Formula; Symmetry; Functional; Remark; Result
fct PtFe; -; optB86b-vdW; not the ground state; net moment m per formula unit 0.00 μ_B
Ag1 Cr1 S2; R3m, #160; LDA (VWN); other calculations of this phase find no net moment; net magnetic moment 3.0 μB per formula unit
Ag2 Al1 Mn2 S6; C2/m, #12; DFT (LDA); -; magnetic moment 5.00 μB/formula unit
B5 Ge1 Hf3; P-6m2, #187; DFT-PBE; -; total magnetic moment 0.00 μB/formula unit